Q: What does HSE06 give for AgCuSb$_2$ in Pm, no. 6?
A: The calculated band gap is 0.00 eV.

Q: What does HSE06 give for Ta$_2$BeO$_4$ in P6$_3$/mmc, no. 194?
A: The calculated band gap is 2.63 eV.

Task: estimate the HSE06 result for InCdPS in R3m, no. 160.
Answer: calculated band gap 1.53 eV

Task: estimate the r²SCAN+rVV10 result for lead(II) selenide (PbSe) in P6$_3$mc, no. 186.
Answer: calculated band gap 0.34 eV
As measured, PbSe (phase not stated) has a band gap of 0.27 eV (300 K, at L point).

Task: estimate the SCAN+rVV10 result for GeTe2 in P-3m1.
Answer: calculated band gap 0.00 eV
Experimentally, GeTe2 (phase not stated) has an optical gap of 0.82 eV (film, annealed at 100 °C, partly crystallised, Tauc plot).

Q: What does HISS give for Hg$_3$ZnSe$_4$ in Amm2, no. 38?
A: The calculated band gap is 0.80 eV.

Task: estimate the DD-r²SCANH with spin-orbit coupling result for KSi$_3$As$_3$ in Pmn2$_1$, no. 31.
Answer: calculated band gap 1.68 eV

Q: What does r²SCAN+D3(BJ) give for MoNbS$_4$ in R$\bar{3}$m, no. 166 (1 + 1 superlattice)?
A: The calculated band gap is 0.00 eV.

Q: What does r2SCAN give for K$_3$RbCs$_2$F$_6$ in C2/m, no. 12?
A: The calculated band gap is 6.48 eV.

Task: estimate the PBEsol0 result for Mg$_3$BeTeS$_3$ in Amm2, no. 38.
Answer: calculated band gap 3.60 eV

Task: estimate the r2SCAN result for Bi$_2$ScKO$_6$ in R3, no. 146.
Answer: calculated band gap 0.78 eV

Task: estimate the HSE06 result for Nb$_4$AsP$_3$ in Pmm2, no. 25 (-4.5% biaxial strain in the (001) plane, other dimensions held).
Answer: calculated band gap 0.00 eV

Q: What does r2SCAN give for TiCs$_2$P$_4$O$_{13}$ in P$\bar{1}$, no. 2?
A: The calculated band gap is 3.26 eV.

Task: estimate the LDA result for AlB3As4 in R3m (on the lattice of AlB3P4).
Answer: calculated band gap 0.00 eV

Task: estimate the HSE06 result for MnCa$_2$H$_6$ in Fm$\bar{3}$m, no. 225.
Answer: calculated band gap 2.14 eV

Q: What does HSE06 give for lithium aluminum oxide (LiAlO$_2$) in R$\bar{3}$m, no. 166?
A: The calculated band gap is 5.66 eV.

Task: estimate the HSE06 result for SbSe in P-3m1.
Answer: calculated band gap 0.00 eV

Q: What does HSE06 give for SnYbLa$_2$O$_6$ in R$\bar{3}$, no. 148?
A: The calculated band gap is 1.49 eV.

Q: What does HSE06 give for KOH·4H$_2$O in P2$_1$/c, no. 14?
A: The calculated band gap is 6.67 eV.

Task: estimate the HSE06 result for C15H17N3O3S in P-1.
Answer: calculated band gap 2.72 eV

Q: What does HSE06 give for La2Fe2CoPtB4 in C222 (-1.5% uniaxial strain along [001])?
A: The calculated band gap is 0.00 eV.

Q: What does HSE06 give for a random mixed crystal of MgGe$_{0.875}$Si$_{0.125}$As$_2$ in I$\bar{4}$2d, no. 122?
A: The calculated band gap is 1.60 eV.

Q: What does HSE06 give for Li2NiO2 in P-3m1?
A: The calculated band gap is 5.18 eV.

Q: What does HSE06 give for SnCs$_2$Sb$_2$ in Ibam, no. 72?
A: The calculated band gap is 1.23 eV.